Calculated properties

| Compound | Symmetry | Functional | Energy of formation [eV per atom] |
|---|---|---|---|
| trigonal Cs6OTeS | P3m1, #156 | r²SCAN+D4 | -1.21 |
| cubic Rb2PbBr6 | Fm-3m, #225 | r²SCAN+rVV10 | -1.25 |